{"formula": "Ho2CdSb4", "sg": "P-4m2", "xc": "r²SCAN+rVV10", "conventional cell volume (7 atoms) [Å³]": 191.0}